DFT results

With r2SCAN + spin-orbit coupling, we obtain for electrons in PbAl2S4 [Cccm] a Seebeck coefficient α for a doping density of 1e+18/cm³ at 600 K of -620 μV K⁻¹, a Seebeck coefficient α for a doping density of 1e+19/cm³ at 600 K of -423 μV K⁻¹, a Seebeck coefficient α for a doping density of 1e+20/cm³ at 600 K of -230 μV K⁻¹ and a Seebeck coefficient α for a doping density of 1e+21/cm³ at 600 K of -80 μV K⁻¹.
Calculations on tetragonal Al2BiSb [I-42d] with r2SCAN+rVV10 yield a number of 3p electrons per aluminum atom in filled states of 1.9, a number of 6s electrons per bismuth atom in filled states of 1.5, a centre of gravity of the occupied Bi 6s states with respect to the top of the valence band of -10.99 eV, a number of 6p electrons per bismuth atom in filled states of 3.5, a centre of gravity of the occupied Bi 6p states with respect to the top of the valence band of -2.44 eV and a number of 5s electrons per antimony atom in filled states of 1.4.
With r2SCAN0, we obtain for tetragonal Na2MgH4 [I4/mmm] a volume of 12.1 Å^3/atom.
Calculations on orthorhombic Pt2NiCu9 [Cmmm] with HSE06 yield a DOS within ~0.4 eV of EF of 0.286 states/eV per atom.